DFT results

1. chromium titanium aluminum carbide [P6$_{3}$/mmc, No. 194], uniaxial strain ∥ [0001]: -2%: HSE calculated electronic band gap 0.00 eV
2. SrMg2Bi2 [P-3m1], Dy on Sr's site: r²SCAN+rVV10 with HSE06 band edges (remark: 4f levels left out) (+/0) charge transition level above the VBM 1.12 eV, donor ionization energy (+/0) 0.00 eV
3. Pd(NO3)2 [P21/c]: r²SCAN+rVV10 shortest N–O distance 1.21 Å, shortest Pd–O distance 2.01 Å
4. Sr$_{6}$AsP$_{2}$N [P2$_{1}$/c, No. 14]: r²SCAN+rVV10 main component V$_{zz}$ of the EFG tensor at N 1.44 ×10²¹ V/m², EFG asymmetry parameter η at the N site 0.77, magnitude of the N quadrupole coupling constant 0.711 MHz, highest-frequency N NQR line 0.670 MHz